| crystal | symmetry | theory | magnetic moment per formula unit [μB] |
|---|---|---|---|
| BiBa4AsO | I4mm, no. 107 | r²SCAN+rVV10 | 0.00 |